Computed values

Crystal, Symmetry, Functional, Frequency of the lowest Γ-point optical mode (negative values denote imaginary frequencies) [cm^-1]
IrTi₅, "Cmmm, orthorhombic", DFT (PBEsol), -48.68
CuLaSbS, "R3̄m, rhombohedral", MACE-MPA-0 (machine-learned potential), -37.23